DFT results

| Formula | Symmetry | System | Theory | Remark | Result |
|---|---|---|---|---|---|
| Sr₃In₂Ge₃O₁₂ garnet | - | - | DFT (r2SCAN) | without LO-TO splitting | highest optical phonon frequency at Γ 786 cm^-1 |
| Cr1 F4 | I4₁md | - | r2SCAN+U | - | calculated lowest direct bandgap 1.29 eV |
| Ra3 S4 Sr1 | Cmmm | - | r2SCAN+rVV10 | - | formation energy per atom -2.31 eV per atom |
| Bi1 Mo1 Ti4(110) surface | C2/m | slab thickness = 12.9 Å | PBEsol+DMFT | - | maximum long-time d-shell magnetic moment in the paramagnetic phase 0.407 Bohr magnetons; maximum instantaneous local moment of a d shell 1.769 Bohr magnetons; mass enhancement m*/m 1.227 |
| ordered Ba₀.₂₅Sr₀.₅Ca₀.₂₅Te | P2/m | - | hybrid DFT (HSE06) | - | cell parameter a 8.223 angstrom; lattice constant b 4.748 angstrom; unit-cell parameter c 8.227 angstrom |
| Mo15 Se19 Tl3 | P2₁/m | - | DFT (r2SCAN) | - | D_calc 6.93 g/cm³; energy relative to competing phases 39 meV atom⁻¹; E_coh 4.35 eV per atom; Fermi-level density of states 0.36 per eV per atom |
| Ge1 Ir1 Te1 | P2₁/c | - | HSE06 + SOC | - | intrinsic conductivity normalised by the scattering time τ along the axis of highest σ at 600 K 3.7e-05 ×10¹⁸ per Ω m s; intrinsic conductivity normalised by the scattering time τ along the axis of highest σ at 900 K 0.0059 ×10¹⁸ per Ω m s; undoped σ/τ along the second-best conducting axis at 600 K 2e-05 ×10¹⁸ per Ω m s; undoped σ/τ along the second-best conducting axis at 900 K 0.0037 ×10¹⁸ per Ω m s; smallest principal value of intrinsic σ/τ at 900 K 0.0025 ×10¹⁸ per Ω m s |
| Y2MoO6 | I41/acd | - | r2SCAN + SOC | - | SOC-induced valence-band spin splitting 0.00 meV; valence-band spin-splitting coefficient α 0.00 eV Å; magnitude of the conduction-band spin splitting 0.00 meV; conduction-band spin-splitting constant α 0.00 eV Å |